Computed values

| formula | space group | case | theory | result |
|---|---|---|---|---|
| GaNi2Pt | I-4m2 | - | DFT-PBEsol | volume 12.3 Å³/atom |
| PdB2O4 | I-42d | conduction-band electrons | HSE06 with spin–orbit coupling | Seebeck coefficient at 300 K (doping 1e+18 per cm³) -550 μV/K; Seebeck coefficient at 300 K (doping 1e+19 per cm³) -353 μV/K; Seebeck coefficient at 300 K (doping 1e+20 per cm³) -169 μV/K; Seebeck coefficient at 300 K (doping 1e+21 per cm³) -53 μV/K |